Calculated properties

crystal; symmetry; case; method; result
RhPt2Au; R-3m; -; r²SCAN+SOC; "magnetic anisotropy constant 8.49 MJ/m³; magnetic anisotropy energy 3.3 meV per magnetic atom; magnetic anisotropy field 59 T; magnetic hardness parameter 9.05; bound on the energy product 26 kJ/m³; spin magnetisation 0.36 T"
BeCdGe₂P₄; #82; absolute temperature 600 K; r2SCAN; "median free path (heat carriers) 150 nm; median speed (heat carriers) 2.9 km/s; median lifetime (heat carriers) 47 ps"